DFT results

Formula & Symmetry & Method & Result \\
\hline
BaHfSe3 & P-1, #2 & hybrid DFT (HSE06) & volume of the conventional unit cell 290.3 Å³; number of formula units Z 2 \\
BeCd3Se4 & I-42m, #121 & PET-MAD-S 1.6 (machine-learned potential) & volume of the conventional unit cell 404.5 Å³; number of atoms in the cell 16 \\
Sc2Mn3Zn4 & Fmmm, #69 & DFT (PBEsol) & volume of the conventional unit cell (36 atoms) 504.5 Å³ \\
K9Pb & P4/nmm & DFT (r2SCAN) & volume of the conventional unit cell 1407 Å³; number of formula units Z 2 \\